Calculated properties

YSbSe3 (P21/m), Sb on Se's site, site 2e at 0.42 0.25 0.34, in the growth that favours it most
functional: r2SCAN+rVV10 with HSE06 band edges
formation energy with Fermi level at valence band top (charge +1): 1.35 eV
formation energy with Fermi level at valence band top (charge 0): 1.31 eV
formation energy with Fermi level at valence band top (charge -1): 1.75 eV

WMoSe4 (Cmm2), Se_W, in the growth that favours it most
functional: r2SCAN+rVV10 with HSE06 band edges
remark: further charges may be stable
formation energy with Fermi level at valence band top (charge +2): 3.07 eV
formation energy with Fermi level at valence band top (charge +1): 2.63 eV
formation energy with Fermi level at valence band top (charge 0): 2.63 eV
formation energy with Fermi level at valence band top (charge -1): 3.35 eV
formation energy with Fermi level at valence band top (charge -2): 4.63 eV
formation energy with Fermi level at valence band top (charge -3): 6.45 eV

CdZnSe2 (Pmn2_1), Se_Zn, in the growth that favours it most
functional: r2SCAN+rVV10 with HSE06 band edges
formation energy with Fermi level at valence band top (charge +2): 1.08 eV
formation energy with Fermi level at valence band top (charge +1): 1.08 eV
formation energy with Fermi level at valence band top (charge 0): 1.39 eV
formation energy with Fermi level at valence band top (charge -1): 2.96 eV
formation energy with Fermi level at valence band top (charge -2): 4.10 eV

Ca2CuZn2P3 (P6_3/mmc), Cu_Zn, in the growth that favours it most
functional: r2SCAN with HSE06 band edges
remark: further charges may be stable
formation energy with Fermi level at valence band top (charge -1): -0.02 eV

Zr3Sn2Se8 (C2/m), vanadium dopant on a zirconium site, site 4h at 0 0.26 0.5, in the growth that favours it most
functional: r2SCAN+rVV10 with HSE06 band edges
remark: further charges may be stable
formation energy with Fermi level at valence band top (charge +1): 0.74 eV
formation energy with Fermi level at valence band top (charge 0): 0.70 eV
formation energy with Fermi level at valence band top (charge -1): 0.79 eV
formation energy with Fermi level at valence band top (charge -2): 1.29 eV

BiScS3 (P2_1/m), V_Bi, in the growth that favours it most
functional: r2SCAN+rVV10 with HSE06 band edges
remark: further charges may be stable
formation energy with Fermi level at valence band top (charge +3): 0.53 eV
formation energy with Fermi level at valence band top (charge +1): 0.64 eV
formation energy with Fermi level at valence band top (charge 0): 1.73 eV
formation energy with Fermi level at valence band top (charge -1): 1.96 eV
formation energy with Fermi level at valence band top (charge -3): 3.79 eV

Cs2SO4 (Pnma), N on O's site, site 4c at 0.2 0.25 0.45, in the growth that favours it most
functional: r2SCAN with HSE06 band edges
formation energy with Fermi level at valence band top (charge +1): 1.92 eV
formation energy with Fermi level at valence band top (charge 0): 3.22 eV
formation energy with Fermi level at valence band top (charge -1): 6.47 eV

Cd2GeSiP4 (I-4), Sb_Ge, in the growth that favours it most
functional: r2SCAN with HSE06 band edges
formation energy with Fermi level at valence band top (charge +1): 0.19 eV
formation energy with Fermi level at valence band top (charge 0): 1.71 eV
formation energy with Fermi level at valence band top (charge -1): 3.40 eV

CaZnO2 (Pna21), Cl on O's site, site 4a at 0.1 0.14 0.45, in the growth that favours it most
functional: r2SCAN with HSE06 band edges
formation energy with Fermi level at valence band top (charge +1): -1.77 eV
formation energy with Fermi level at valence band top (charge 0): 2.00 eV

cubic barium yttrium tantalate, Pr_Y, in the growth that favours it most
functional: r2SCAN with HSE06 band edges
remark: further charges may be stable; The perfect crystal gains by a distortion that a defect or a carrier set off in another calculation, so it is probably unstable at 0 K, and these numbers are for the undistorted form
formation energy with Fermi level at valence band top (charge 0): 0.24 eV

Ba2ZnSb2 (Ibam), K on Ba's site, in the growth that favours it most
functional: r2SCAN+rVV10 with HSE06 band edges
formation energy with Fermi level at valence band top (charge 0): 0.51 eV
formation energy with Fermi level at valence band top (charge -1): 0.52 eV

marcasite-type FeSe2 (Pnnm), Sb on Se's site, in the growth that favours it most
functional: r2SCAN with HSE06 band edges
formation energy with Fermi level at valence band top (charge -1): 2.44 eV

Bi2Te2O5(TeO3)2 (P2_1/c), Pb_Bi, site 4e at 0.35 0.61 0.92, in the growth that favours it most
functional: r2SCAN with HSE06 band edges
remark: further charges may be stable
formation energy with Fermi level at valence band top (charge -1): 2.08 eV

wurtzite boron monophosphide, Li_i, in the growth that favours it most
functional: r2SCAN with HSE06 band edges
formation energy with Fermi level at valence band top (charge +1): 1.39 eV
formation energy with Fermi level at valence band top (charge 0): 3.04 eV

hafnium(IV) sulfide (Fd-3m), Ta_Hf, in the growth that favours it most
functional: r2SCAN with HSE06 band edges
remark: further charges may be stable
formation energy with Fermi level at valence band top (charge +1): -0.89 eV
formation energy with Fermi level at valence band top (charge -1): 2.26 eV
formation energy with Fermi level at valence band top (charge -2): 4.38 eV

BiSb3Se6 (P21/m), N on Se's site, site 2e at 0.61 0.25 0.44, in the growth that favours it most
functional: r2SCAN+rVV10 with HSE06 band edges
formation energy with Fermi level at valence band top (charge +1): 3.31 eV
formation energy with Fermi level at valence band top (charge 0): 2.85 eV
formation energy with Fermi level at valence band top (charge -1): 2.85 eV

cubic yttrium(III) oxide (Ia-3), As_Y, site 8a at 0 0 0, in the growth that favours it most
functional: r2SCAN with HSE06 band edges
formation energy with Fermi level at valence band top (charge +2): -3.27 eV
formation energy with Fermi level at valence band top (charge +1): -0.24 eV
formation energy with Fermi level at valence band top (charge 0): 1.70 eV
formation energy with Fermi level at valence band top (charge -1): 6.52 eV
formation energy with Fermi level at valence band top (charge -2): 10.46 eV

hexagonal perovskite Ba3MgSb2O9, Si_Sb, in the growth that favours it most
functional: r2SCAN with HSE06 band edges
remark: further charges may be stable
formation energy with Fermi level at valence band top (charge 0): 2.06 eV
formation energy with Fermi level at valence band top (charge -1): 3.93 eV

rhombohedral tetraaluminium tricarbide, Ni_Al, site 6c at 0 0 0.29, in the growth that favours it most
functional: r2SCAN with HSE06 band edges
formation energy with Fermi level at valence band top (charge 0): 3.50 eV
formation energy with Fermi level at valence band top (charge -1): 4.18 eV
formation energy with Fermi level at valence band top (charge -2): 5.63 eV
formation energy with Fermi level at valence band top (charge -3): 7.77 eV

Cd2ZnSe2S (Cmc2_1), V_Cd, in the growth that favours it most
functional: r2SCAN+rVV10 with HSE06 band edges
remark: further charges may be stable
formation energy with Fermi level at valence band top (charge +2): 1.38 eV
formation energy with Fermi level at valence band top (charge 0): 2.26 eV
formation energy with Fermi level at valence band top (charge -1): 2.70 eV
formation energy with Fermi level at valence band top (charge -2): 3.70 eV

tetragonal yttrium orthoniobate (I4_1/a), Y_i, in the growth that favours it most
functional: r2SCAN with HSE06 band edges
remark: further charges may be stable
formation energy with Fermi level at valence band top (charge +3): -5.56 eV
formation energy with Fermi level at valence band top (charge +2): -2.19 eV

FeSi-type ruthenium monosilicide, Al_Si, in the growth that favours it most
functional: r2SCAN with HSE06 band edges
formation energy with Fermi level at valence band top (charge 0): 0.90 eV
formation energy with Fermi level at valence band top (charge -1): 0.91 eV

BiInTeS2 (P2_1/m), S_Te, in the growth that favours it most
functional: r2SCAN+rVV10 with HSE06 band edges
remark: further charges may be stable
formation energy with Fermi level at valence band top (charge +2): -0.60 eV
formation energy with Fermi level at valence band top (charge 0): 0.18 eV

ordered inverse spinel dizinc titanate, Al_Ti, in the growth that favours it most
functional: r2SCAN with HSE06 band edges
formation energy with Fermi level at valence band top (charge +1): 1.04 eV
formation energy with Fermi level at valence band top (charge -1): 2.45 eV

RbPt2S3 (R-3m), O_S, in the growth that favours it most
functional: r2SCAN with HSE06 band edges
formation energy with Fermi level at valence band top (charge +1): 1.77 eV
formation energy with Fermi level at valence band top (charge 0): 1.60 eV
formation energy with Fermi level at valence band top (charge -1): 3.74 eV
formation energy with Fermi level at valence band top (charge -2): 6.07 eV

ilmenite-type CuVO3 (R-3), vanadium self-interstitial, in the growth that favours it most
functional: r2SCAN with HSE06 band edges
remark: further charges may be stable
formation energy with Fermi level at valence band top (charge -1): 4.65 eV
formation energy with Fermi level at valence band top (charge -2): 5.95 eV
formation energy with Fermi level at valence band top (charge -3): 6.99 eV

Ga2AlN3 (Imm2), Ga_i, in the growth that favours it most
functional: r2SCAN with HSE06 band edges
formation energy with Fermi level at valence band top (charge +2): 3.18 eV
formation energy with Fermi level at valence band top (charge +1): 5.77 eV
formation energy with Fermi level at valence band top (charge 0): 9.24 eV
formation energy with Fermi level at valence band top (charge -1): 13.00 eV
formation energy with Fermi level at valence band top (charge -2): 17.43 eV

o-trizirconium tetranitride, vanadium dopant on a zirconium site, site 4c at 0.07 0.25 0.12, in equilibrium with the phases into which the crystal would decompose
functional: r2SCAN with HSE06 band edges
formation energy with Fermi level at valence band top (charge 0): 1.40 eV
formation energy with Fermi level at valence band top (charge -1): 3.06 eV

CuGaTeS (Cc), Mg_Ga, in the growth that favours it most
functional: r2SCAN with HSE06 band edges
formation energy with Fermi level at valence band top (charge 0): 1.06 eV
formation energy with Fermi level at valence band top (charge -1): 1.10 eV

indium sesquiselenide (Cc), Sn_In, site 4a at 0.03 0.26 0.5, in the growth that favours it most
functional: r2SCAN+rVV10 with HSE06 band edges
formation energy with Fermi level at valence band top (charge +1): -0.37 eV
formation energy with Fermi level at valence band top (charge -1): 2.25 eV

Be2TeSe (I-42d), Li_Be, in the growth that favours it most
functional: r2SCAN with HSE06 band edges
remark: further charges may be stable
formation energy with Fermi level at valence band top (charge 0): 1.26 eV
formation energy with Fermi level at valence band top (charge -1): 1.75 eV

Nb2Pd3Se8 (Pbam), Pd on Nb's site, in the growth that favours it most
functional: r2SCAN with HSE06 band edges
formation energy with Fermi level at valence band top (charge +1): 1.53 eV
formation energy with Fermi level at valence band top (charge 0): 1.71 eV
formation energy with Fermi level at valence band top (charge -1): 2.44 eV
formation energy with Fermi level at valence band top (charge -2): 3.67 eV
formation energy with Fermi level at valence band top (charge -3): 5.01 eV